Calculated properties

1. InAlP2 (I-42d), P-on-In antisite defect: r2SCAN with HSE06 band edges zero-phonon transition energy for hole capture by the q = 0 defect 1.29 eV, d_FC (hole capture, initial charge state 0) 0.21 eV, average vibrational quantum for hole capture by a center of charge 0 37 meV, Huang–Rhys factor S (lower bound, hole capture, q = 0) 5.7, crossing-point barrier for nonradiative multiphonon hole capture by the center in charge state 0 1.36 eV, free-to-bound emission peak (radiative hole capture, initial q = 0) 1.07 eV
2. sulvanite Cu3NbTe4 (P-43m), H in an interstitial position: r2SCAN+rVV10 with HSE06 band edges zero-phonon transition energy for hole capture by the q = -1 defect 0.89 eV, d_FC (hole capture, initial charge state -1) 0.15 eV, free-to-bound emission peak (radiative hole capture, initial q = -1) 0.73 eV, free-to-bound emission linewidth at 300 K (hole capture in charge state -1) 0.21 eV
3. argyrodite-type Ag7TaS6 (Pc), substitutional Fe impurity at the Ta site: r2SCAN with HSE06 band edges zero-phonon transition energy for hole capture by the q = -2 defect 1.04 eV, d_FC (hole capture, initial charge state -2) 0.14 eV, free-to-bound emission peak (radiative hole capture, initial q = -2) 0.90 eV, free-to-bound emission linewidth at 300 K (hole capture in charge state -2) 0.20 eV
4. Sc2TeS2 (Immm), Zr on Sc's site: r2SCAN+rVV10 with HSE06 band edges (remark: further charges may be stable) zero-phonon transition energy for hole capture by the q = 0 defect 1.23 eV, d_FC (hole capture, initial charge state 0) 0.20 eV, average vibrational quantum for hole capture by a center of charge 0 29 meV, Huang–Rhys factor S (lower bound, hole capture, q = 0) 6.8, crossing-point barrier for nonradiative multiphonon hole capture by the center in charge state 0 1.34 eV, free-to-bound emission peak (radiative hole capture, initial q = 0) 1.03 eV
5. hexagonal InGaO3 (P63/mmc), Mg on In's site: r2SCAN with HSE06 band edges zero-phonon energy for electron capture at a centre of charge 0 2.33 eV, lattice reorganization energy λ (e⁻ capture, initial q = 0) 1.03 eV, average phonon energy for electron capture in charge state 0 52 meV, Huang–Rhys factor (lower bound) for electron capture in the 0 charge state 19.7, classical barrier for nonradiative electron capture in the 0 charge state 0.41 eV, vertical emission energy for radiative electron capture by the 0 state 1.30 eV
6. palladium thiophosphate (P-3m1), substitutional As impurity at the S site, atomic position 6i: 0.18, 0.82, 0.19: r2SCAN+rVV10 with HSE06 band edges zero-phonon energy for electron capture at a centre of charge 0 1.48 eV, lattice reorganization energy λ (e⁻ capture, initial q = 0) 0.33 eV, average phonon energy for electron capture in charge state 0 19 meV, Huang–Rhys factor (lower bound) for electron capture in the 0 charge state 17.3, classical barrier for nonradiative electron capture in the 0 charge state 0.98 eV, vertical emission energy for radiative electron capture by the 0 state 1.15 eV
7. CdS (P63mc), interstitial S: r2SCAN+rVV10 with HSE06 band edges zero-phonon energy for electron capture at a centre of charge +1 1.64 eV, lattice reorganization energy λ (e⁻ capture, initial q = +1) 0.45 eV, average phonon energy for electron capture in charge state +1 33 meV, Huang–Rhys factor (lower bound) for electron capture in the +1 charge state 13.6, classical barrier for nonradiative electron capture in the +1 charge state 0.78 eV, vertical emission energy for radiative electron capture by the +1 state 1.19 eV
8. α-gallium oxide, substitutional Mg impurity at the Ga site: r2SCAN with HSE06 band edges zero-phonon energy for electron capture at a centre of charge 0 3.60 eV, lattice reorganization energy λ (e⁻ capture, initial q = 0) 1.18 eV, average phonon energy for electron capture in charge state 0 55 meV, Huang–Rhys factor (lower bound) for electron capture in the 0 charge state 21.4, classical barrier for nonradiative electron capture in the 0 charge state 1.23 eV, vertical emission energy for radiative electron capture by the 0 state 2.42 eV
9. Mg2Ge3O8 (C2/m), Ge-on-Mg antisite defect: r2SCAN with HSE06 band edges (remark: further charges may be stable) zero-phonon transition energy for hole capture by the q = 0 defect 3.42 eV, d_FC (hole capture, initial charge state 0) 1.25 eV, average vibrational quantum for hole capture by a center of charge 0 66 meV, Huang–Rhys factor S (lower bound, hole capture, q = 0) 18.9, crossing-point barrier for nonradiative multiphonon hole capture by the center in charge state 0 0.95 eV, free-to-bound emission peak (radiative hole capture, initial q = 0) 2.18 eV
10. K2Ge(IO3)6 (R-3), substitutional N impurity at the O site, 18f site at (0.08, 0.16, 0.1): r2SCAN with HSE06 band edges zero-phonon energy for electron capture at a centre of charge 0 2.70 eV, lattice reorganization energy λ (e⁻ capture, initial q = 0) 1.23 eV, average phonon energy for electron capture in charge state 0 48 meV, Huang–Rhys factor (lower bound) for electron capture in the 0 charge state 25.6, classical barrier for nonradiative electron capture in the 0 charge state 0.43 eV, vertical emission energy for radiative electron capture by the 0 state 1.46 eV
11. InAl3As4 (P-43m), As vacancy: DD-RSH-CAM zero-phonon transition energy for hole capture by the q = 0 defect 1.39 eV, d_FC (hole capture, initial charge state 0) 0.40 eV, average vibrational quantum for hole capture by a center of charge 0 22 meV, Huang–Rhys factor S (lower bound, hole capture, q = 0) 17.9, crossing-point barrier for nonradiative multiphonon hole capture by the center in charge state 0 0.62 eV, free-to-bound emission peak (radiative hole capture, initial q = 0) 0.99 eV
12. Sr5V3O12F (P63/m), La on Sr's site, site 4f at 1/3 2/3 0.0: r2SCAN with HSE06 band edges (remark: further charges may be stable) zero-phonon transition energy for hole capture by the q = 0 defect 4.68 eV, d_FC (hole capture, initial charge state 0) 0.45 eV, average vibrational quantum for hole capture by a center of charge 0 83 meV, Huang–Rhys factor S (lower bound, hole capture, q = 0) 5.5, crossing-point barrier for nonradiative multiphonon hole capture by the center in charge state 0 9.88 eV, free-to-bound emission peak (radiative hole capture, initial q = 0) 4.23 eV